Calculated properties

1. KAsF<sub>4</sub> (P2<sub>1</sub>): r2SCAN cell volume V 200.2 Å³, number of atoms in the cell 12, volume per atom 16.68 Å³
2. ordered Hf<sub>0.25</sub>Ti<sub>0.75</sub>O<sub>2</sub> (C2/m): PBE cell volume V 268.1 Å³, number of atoms in the cell 24, volume per atom 11.17 Å³
3. MgBeZn<sub>2</sub>Se<sub>4</sub> (I-42m): HSE06 cell volume V 354.2 Å³, number of formula units Z 2
4. Na<sub>2</sub>TlPO<sub>4</sub> (I-42m): HSE06 cell volume V 236.0 Å³, number of atoms in the cell 16